DFT results

* La2MgO2Se2 (P42/nmc): r²SCAN+rVV10 net moment 0.00 μB per atom
* Sr3Pb2Ti6SnO18 (Amm2): DFT-r2SCAN net moment 0.00 μB per atom
* Fe₂YBa₃O₈ (P3̄m1): r²SCAN+U net moment 0.64 μB per atom
* Rh₃CrLa₂As₄ (P4̄m2): DFT-r2SCAN net moment 0.30 μB per atom